Calculated properties

Experiment gives Cs4GeP4Se12 (orthorhombic) a band gap of 2.0 eV. According to r²SCAN+rVV10 with independent particles and HSE06's gap, where absorption reaches 1 per μm, orthorhombic Cs$_{4}$GeP$_{4}$Se$_{12}$ in No. 29 (structure from r2SCAN with the rVV10 vdW correction) has a theoretical opt. band gap of 2.27 eV. According to r²SCAN with independent particles and HSE06's gap, where absorption reaches 1 per μm, pyrochlore O$_{7}$Ti$_{2}$Y$_{2}$ (r²SCAN-relaxed geometry) has a theoretical opt. band gap of 4.52 eV.